Within rSCAN, a (0001) slab of WMo₃ (space group R3̄m, rhombohedral) (4.5 Å slab) (remark: doubtful) is found to have a density of states within about 0.2 eV of the Fermi level of 0.624 states/eV per atom.
AgCuSn (space group F4̄3m, cubic) was studied in DFT-PBEsol, where its bulk modulus equals 93 GPa.